Calculated properties

1. rhombohedral InSc3S6 in R3, No. 146, N_S, 9b (0.0 0.69 0.6), allowed μi giving the lowest defect E_form: r2SCAN with HSE06 band edges (remark: further charges may be stable) ΔHf (EF = E_VBM + Eg/2) 2.02 eV
2. corundum-type Ta2Mg4O9 in P-3c1, No. 165, Al_Mg, 4d site at (1/3, 2/3, 0.31), at the chemical potential limit minimizing the defect formation energy: r2SCAN with HSE06 band edges (remark: further charges may be stable) ΔHf (EF = E_VBM + Eg/2) -0.79 eV